Simulation summary

Formula; Symmetry; Functional; Wavelength at the reflectance minimum [nm]; Reflectivity at the bottom of the spectral dip [%]
Ru3PtGa4; Pmmm; r2SCAN; 740; 40
Ca2NiO4; I4/mmm; r2SCAN+U; 650; 15